First-principles data

Calculations on Pb2SbCl (P-6m2, hexagonal) with r²SCAN with spin-orbit coupling yield a signed inversion gap at the r2SCAN level (positive if normal, negative if inverted) of -0.77 eV.